DFT results

Q: What does r2SCAN+rVV10 give for monoclinic ordered KMg2BiTe0.5Se0.5 in P2_1?
A: The density is 4.20 g/cm³, the energy above competing phases is 11 meV/atom and the cohesive energy is 2.81 eV/atom.

Q: What does r2SCAN+rVV10 give for a film of ZrPtGe(100) [Pnma] on LiPb(10-11) [R-3m]?
A: The work of separation is 2.49 J/m², the shortest distance across is 2.87 Å and the contact potential is -0.44 eV.

Task: estimate the r2SCAN+U, at the ground state's structure result for monoclinic GdNa3I6 in C2.
Answer: estimated depth of Ce³⁺'s 5d level below the conduction band 0.66 eV

Task: estimate the r2SCAN result for orthorhombic CoV3N in Cmcm.
Answer: elastic constant (C11) 359 GPa, elastic constant (C12) 188 GPa, elastic constant (C13) 157 GPa, elastic constant (C22) 330 GPa, elastic constant (C23) 159 GPa and elastic constant (C33) 460 GPa

Task: estimate the r2SCAN result for Sc2PdGa2 in C2/m.
Answer: width of hyperbolic range 0.00 eV and mean interband ε2 from 800 to 2500 nm 41

Task: estimate the r2SCAN result for tetragonal InBa5I4 in I4/m.
Answer: net moment 0.00 μB per atom

Task: estimate the LDA result for rhombohedral AsAt3 in R-3 (pressure: 1.5 GPa) (remark: without LO-TO splitting).
Answer: top optical phonon 190 cm⁻¹

Task: estimate the r2SCAN+U+rVV10 result for orthorhombic CrOBr in Pmmn.
Answer: electron mass within layers 1.3 m_e, electron density of states mass 1.6 m_e, effective density of conduction states at 300 K 5.1e+19 per cm³, distance to the next conduction band of its spin 0.25 eV, distance to the conduction bottom of the other spin 1.17 eV and hole mass 1.1 m_e

Q: What does r2SCAN give for PbSnSeS in Pmm2 (+3% biaxial strain in the (100) plane)?
A: The lowest optical phonon at the zone centre (negative if imaginary) is -128.2 cm⁻¹.

Task: estimate the r2SCAN result for tetragonal Zn3WTi4 in P4/mmm.
Answer: volume 15.6 Å³ per atom

Q: What does r2SCAN+rVV10 give for orthorhombic TcF6?
A: The other spins edge below the valence band top is 2.73 eV and the other spins edge above the conduction band bottom is 0.44 eV.

Task: estimate the r2SCAN+rVV10 with HSE06 band edges result for a F-for-O substitution in monoclinic C12H6Li2O4 in P2_1/c (4e site (0.1, 0.67, 0.57)) (remark: further charges may be stable).
Answer: unpaired electrons (charge +1) 0.00 and unpaired electrons (charge 0) 1